DFT results

r2SCAN run on BaSnGeAs2 [P4_2mc], temperature: 300 finished: κL along the highest-κ direction at 300 K (r2SCAN, BTE) = 0.91 W/(m K), lattice contribution to the thermal conductivity at 300 K (directional average, single isotope per element, r2SCAN + BTE) = 0.90 W/(m K), 4ph scattering rate Γ_4ph normalised by the total rate for heat-carrying modes at 300 K (BTE with r2SCAN force constants) = 10.1 %, phonon MFP at 50% of cumulative κL at 300 K from the Boltzmann transport equation with r2SCAN = 33.7 nm, phononic thermal conductivity κph parallel to the crystallographic a axis at 300 K from the BTE at the r2SCAN level = 0.91 W/(m K), b-axis κl at T = 300 K obtained by solving the BTE with the r²SCAN functional = 0.91 W/(m K)
r2SCAN run on Ge5P6 [C2/m], temperature: 300 finished: κL along the highest-κ direction at 300 K (r2SCAN, BTE) = 46.52 W/(m K), lattice contribution to the thermal conductivity at 300 K (directional average, single isotope per element, r2SCAN + BTE) = 22.82 W/(m K), 4ph scattering rate Γ_4ph normalised by the total rate for heat-carrying modes at 300 K (BTE with r2SCAN force constants) = 8.2 %, phonon MFP at 50% of cumulative κL at 300 K from the Boltzmann transport equation with r2SCAN = 112.8 nm, phononic thermal conductivity κph parallel to the crystallographic a axis at 300 K from the BTE at the r2SCAN level = 7.04 W/(m K), b-axis κl at T = 300 K obtained by solving the BTE with the r²SCAN functional = 46.52 W/(m K)